Formula  Case  Functional  Remark  Result
P4/nmm ZrS(001) on Fd-3m ZnAl2O4(100)  -  r2SCAN+rVV10 with HSE06 band edges  this method failed a lab check: a barrier's change between two metals on one substrate  φ<sub>Bn</sub> 1.34 eV; φ<sub>Bp</sub> 4.70 eV
I4/m Ti<sub>5</sub>Te<sub>4</sub>(100)/Cmcm MgTi<sub>2</sub>O<sub>5</sub>(001)  -  r2SCAN+rVV10 with HSE06 band edges  this method failed a lab check: a barrier's change between two metals on one substrate  φ<sub>Bn</sub> 0.512 eV; φ<sub>Bp</sub> 3.94 eV
Pm-3m ScPd<sub>3</sub>(110)/Fm-3m ThO<sub>2</sub>(110)  -  r2SCAN+rVV10 with HSE06 band edges  this method failed a lab check: a barrier's change between two metals on one substrate  φ<sub>Bn</sub> 1.77 eV; φ<sub>Bp</sub> 4.26 eV
R-3m Sb(01-15)/P2<sub>1</sub>/c La<sub>2</sub>Si<sub>2</sub>O<sub>7</sub>(100)  -  r2SCAN+rVV10 with HSE06 band edges  this method failed a lab check: a barrier's change between two metals on one substrate  φ<sub>Bn</sub> 4.62 eV; φ<sub>Bp</sub> 2.33 eV
monolayer GaTe on Ir(111)  -  r2SCAN+rVV10 with HSE06 band edges  this method failed a lab check: a barrier's change between two contacts, against spectra  φ<sub>Bn</sub> 0.818 eV; φ<sub>Bp</sub> 1.30 eV
Al(100) contact to HfS<sub>2</sub> monolayer  -  r2SCAN+rVV10 with HSE06 band edges  this method failed a lab check: a barrier's change between two contacts, against spectra  φ<sub>Bn</sub> 0.309 eV; φ<sub>Bp</sub> 1.744 eV
substitutional Se on the Si site at the MoSi<sub>2</sub>(110)/Si(001) interface  1.12×10¹⁴ per cm²  HSE  an idealized interface; the same calculation in r2SCAN failed its lab check  electron barrier height 0.37 eV; Φ<sub>Bp</sub> 0.78 eV
Pm-3m Cu<sub>3</sub>Au(100)/Fd-3m Si(100)  -  r2SCAN+rVV10 with HSE06 band edges  this method failed a lab check: a barrier's change between two metals on one substrate  φ<sub>Bn</sub> 0.49 eV; φ<sub>Bp</sub> 0.62 eV
Rh(001) bonded to Zr-terminated CaZrO<sub>3</sub>(010)  -  r2SCAN+rVV10 with HSE06 band edges  -  φ<sub>Bn</sub> 2.74 eV
a-Sc<sub>0.7</sub>La<sub>0.3</sub>O<sub>1.5</sub> gate dielectric on GaN  -  r2SCAN with hybrid band edges  a learned potential made the glass; this method failed a lab check: barrier for electrons  conduction band offset (Sc<sub>0.7</sub>La<sub>0.3</sub>O<sub>1.5</sub> relative to GaN) 1.708 eV
a-HfO<sub>2</sub> gate dielectric on MoTe<sub>2</sub> monolayer  -  r2SCAN with hybrid band edges  a learned potential made the glass; this method failed its lab check  conduction band offset (HfO<sub>2</sub> relative to MoTe<sub>2</sub>) 1.716 eV; valence band offset (hole barrier) 3.143 eV
Ta(110) on CaO(001) (rock salt structure)  -  r2SCAN+rVV10 with HSE06 band edges  -  φ<sub>Bn</sub> 1.19 eV